{"compound": "BaFeRuS6", "space_group": "P-6m2", "method": "rMS-RPBEl", "unit cell volume (9 atoms) [Å³]": 210.9}
{"compound": "MgTa2O6", "space_group": "P42/mnm", "method": "PBEsol", "unit cell volume [Å³]": 205.0, "number of atoms in the cell": 18}
{"compound": "ordered Hf0.5Zr0.5N", "space_group": "Pmmn", "method": "PET-OMAD-S (machine-learned potential)", "unit cell volume (8 atoms) [Å³]": 92.30}
{"compound": "cubic perovskite lead metastannate", "method": "PBEsol", "volume of the conventional unit cell [Å³]": 67.25, "number of formula units Z": 1}
{"compound": "BeC2N4Sr", "space_group": "I-42d", "method": "r2SCAN", "unit cell volume [Å³]": 392.0, "number of atoms in the cell": 32}
{"compound": "Hf2Pt9Ti", "space_group": "P-3m1", "method": "PET-OMAD-S (machine-learned potential)", "volume of the unit cell (Z = 1) [Å³]": 185.5}
{"compound": "ordered AlAs0.8Sb0.2", "space_group": "I-4", "method": "PET-MAD-S 1.6 (machine-learned potential)", "unit cell volume [Å³]": 482.7, "number of atoms in the cell": 20, "volume per atom [Å³]": 24.13}
{"compound": "BK3P2", "space_group": "C2/c", "method": "MACE-MPA-0 (machine-learned potential)", "unit cell volume [Å³]": 696.4, "number of formula units Z": 4}
{"compound": "As4GaIn3", "space_group": "P-4m2", "method": "PBEsol", "unit cell volume [Å³]": 214.4, "number of formula units Z": 1}
{"compound": "AgBiP2Se6", "space_group": "R-3", "method": "optB86b-vdW", "conventional cell volume (hexagonal axes, 60 atoms) [Å³]": 1529}
{"compound": "cubic antiperovskite FLi3Se", "method": "SevenNet-l3i5 (machine-learned potential)", "unit cell volume [Å³]": 64.92, "number of atoms in the cell": 5}
{"compound": "BeK4P2", "space_group": "R-3m", "method": "r2SCAN", "unit cell volume (hexagonal axes, 21 atoms) [Å³]": 676.1}
{"compound": "Ca3Mn2CmO8", "space_group": "P4mm", "method": "r2SCAN+U", "unit cell volume [Å³]": 169.4, "number of atoms in the cell": 14, "volume per atom [Å³]": 12.10}
{"compound": "NbAs", "space_group": "I41md", "method": "r2SCAN", "unit cell volume (8 atoms) [Å³]": 140.6}
{"compound": "K2GaBO4", "space_group": "F-43m", "method": "r2SCAN+SOC", "volume of the unit cell [Å³]": 429.9, "number of formula units Z": 4}
{"compound": "Mg2SnGeS6", "space_group": "R3", "method": "SevenNet-l3i5 (machine-learned potential)", "unit cell volume (hexagonal axes) [Å³]": 613.7, "number of atoms in the cell": 30, "volume per atom [Å³]": 20.46}
{"compound": "Ba2FeLaO6", "space_group": "Fm-3m", "method": "MACE-MPA-0 (machine-learned potential)", "remark": "not the ground state", "conventional cell volume [Å³]": 612.1, "number of atoms in the cell": 40}
{"compound": "FeNi5", "space_group": "P-62m", "method": "r2SCAN", "unit cell volume (Z = 1) [Å³]": 64.33}
{"compound": "Ac2Mg3N4", "space_group": "P-3m1", "method": "r2SCAN", "unit cell volume [Å³]": 302.2, "number of formula units Z": 2, "volume per atom [Å³]": 16.79}
{"compound": "potassium tin tribromide", "space_group": "P2_13", "method": "r2SCAN", "volume of the unit cell (20 atoms) [Å³]": 797.8, "volume per atom [Å³]": 39.89}
{"compound": "L21 GaMnRu2", "method": "rev-vdW-DF2", "cell volume V [Å³]": 211.2, "number of formula units Z": 4}
{"compound": "ordered Ga0.5Al0.5As0.5Sb0.5", "space_group": "P3m1", "method": "PET-OMAD-S (machine-learned potential)", "cell volume V [Å³]": 103.6, "number of atoms in the cell": 4, "volume per atom [Å³]": 25.89}
{"compound": "La3Th2Sn3C", "space_group": "P63/mcm", "method": "r2SCAN+rVV10", "cell volume V (Z = 2) [Å³]": 522.7}
{"compound": "CsZrTe2", "space_group": "R-3m", "method": "r2SCAN+rVV10", "conventional cell volume (hexagonal axes) [Å³]": 410.8, "number of formula units Z": 3}
{"compound": "InSb2Zn2", "space_group": "I4/mmm", "method": "r2SCAN+SOC", "unit cell volume (Z = 2) [Å³]": 253.5, "volume per atom [Å³]": 25.35}
{"compound": "CsNa2AsSe4", "space_group": "I-42m", "method": "r2SCAN", "cell volume V (16 atoms) [Å³]": 517.2}
{"compound": "BiCSc2Y", "space_group": "P4/mmm", "method": "r2SCAN", "cell volume V [Å³]": 103.2, "number of formula units Z": 1}
{"compound": "Au3BiInSn", "space_group": "R3", "method": "PET-OMAD-S (machine-learned potential)", "volume of the conventional unit cell (hexagonal axes) [Å³]": 405.5, "number of atoms in the cell": 18, "volume per atom [Å³]": 22.53}
{"compound": "KNpO6V", "space_group": "C2", "method": "r2SCAN", "unit-cell volume (18 atoms) [Å³]": 313.2, "volume per atom [Å³]": 17.40}
{"compound": "orthorhombic silicon diselenide", "method": "LDA", "remark": "doubtful: it relaxed to a cell whose proportions differ from the given one's by over 8%", "volume of the unit cell (Z = 4) [Å³]": 309.0}
{"compound": "AsPTa", "space_group": "P-1", "method": "r2SCAN+D3(BJ)-ATM", "conventional cell volume (6 atoms) [Å³]": 101.4, "volume per atom [Å³]": 16.90}
{"compound": "KLaSiS4", "space_group": "P21", "method": "r2SCAN", "unit cell volume (14 atoms) [Å³]": 367.8}